Computed values

crystal & symmetry & case & functional & result \\
\hline
CoPd5Se12 & C2/m & - & r²SCAN+rVV10 & Co 3d electron count per atom (filled states) 7.7; occupied Co 3d band centre relative to EF -1.69 eV; Pd 4d electron count per atom (filled states) 8.7; occupied Pd 4d band centre relative to EF -4.09 eV; Se 4p electron count per atom (filled states) 4.3; occupied Se 4p band centre relative to EF -3.38 eV \\
Sr4CaTe5 & I4/mmm & - & r²SCAN + SOC & S_undoped(900 K) -323 μV/K \\
Sm2O2Te & I4/mmm & 300 K & r2SCAN meta-GGA & κL ∥ a (within one 100 nm grain) 6.4 W/m·K; κL along b in a single 100 nm grain 6.4 W/m·K; lattice thermal conductivity along the c axis within a single 100 nm grain 1.6 W/m·K \\
LaIrP & I41md & - & DFT-LDA & volume 19.8 Å3/atom \\